BiCu2F6 (space group #12); r²SCAN; energy above the ground-state hull 100 meV/atom; cohesive energy of the solid 3.68 eV atom⁻¹; total density of states (TDOS) at EF 0.34 per eV per atom; bare Sommerfeld coefficient 7.20 mJ/(mol K²); crystallographic density Dx 5.83 g/cc; energy of formation including the spin-orbit interaction -1.912 eV atom⁻¹
TbZn12 (space group I4/mmm); r²SCAN; energy above the ground-state hull 0.0 meV/atom; total density of states (TDOS) at EF 0.18 per eV per atom; bare Sommerfeld coefficient 5.5 mJ/(mol K²); crystallographic density Dx 7.99 g/cc
CoRh3As4 (space group Pm); r²SCAN; energy above the ground-state hull 57 meV/atom; cohesive energy of the solid 4.50 eV atom⁻¹; total density of states (TDOS) at EF 0.29 per eV per atom; bare Sommerfeld coefficient 5.44 mJ/(mol K²); crystallographic density Dx 9.15 g/cc
Y2NiIr3Si4 (space group P-4m2); r²SCAN; energy above the ground-state hull 62 meV/atom; cohesive energy of the solid 6.33 eV atom⁻¹; total density of states (TDOS) at EF 0.48 per eV per atom; bare Sommerfeld coefficient 11.2 mJ/(mol K²); crystallographic density Dx 9.44 g/cc; energy of formation including the spin-orbit interaction -1.034 eV atom⁻¹
Ti4Zn5Al2 (space group #10); r²SCAN; energy above the ground-state hull 107 meV/atom; cohesive energy of the solid 3.26 eV atom⁻¹; total density of states (TDOS) at EF 0.45 per eV per atom; bare Sommerfeld coefficient 11.6 mJ/(mol K²); crystallographic density Dx 5.53 g/cc
Cu6SnSi (space group Pmm2); r²SCAN; energy above the ground-state hull 59 meV/atom; cohesive energy of the solid 3.90 eV atom⁻¹; total density of states (TDOS) at EF 0.24 per eV per atom; bare Sommerfeld coefficient 4.40 mJ/(mol K²); crystallographic density Dx 8.51 g/cc; energy of formation including the spin-orbit interaction 0.009 eV atom⁻¹
Ag2FeO4 (space group #70); r2SCAN+U; energy above the ground-state hull 156 meV/atom; total density of states (TDOS) at EF 0.21 per eV per atom; bare Sommerfeld coefficient 3.43 mJ/(mol K²); crystallographic density Dx 6.02 g/cc
Ti5Au6Zn (space group #71); r²SCAN; energy above the ground-state hull 63 meV/atom; cohesive energy of the solid 4.18 eV atom⁻¹; total density of states (TDOS) at EF 0.67 per eV per atom; bare Sommerfeld coefficient 19.0 mJ/(mol K²); crystallographic density Dx 12.22 g/cc; energy of formation including the spin-orbit interaction -0.431 eV atom⁻¹